First-principles data

We ran MACE-MPA-0+D3(BJ) (machine-learned potential) on K3LaBr6 (C2/m) and found that its cell volume V is 777.0 Å³ and its number of formula units Z is 2.

We ran PET-OMat-S (machine-learned potential) on MgWRh<sub>2</sub> (No. 123) and found that its cell volume V is 60.36 Å³ and its number of atoms in the cell is 4.